Q: What does PBE+U give for MnBi2F12 (I-42d) (remark: another spin order may be lower)?
A: The net moment is 5.00 μB/formula unit.

Q: What does r2SCAN+rVV10 give for RbLaSe2 (R-3m)?
A: The net moment is 0.00 μB/formula unit.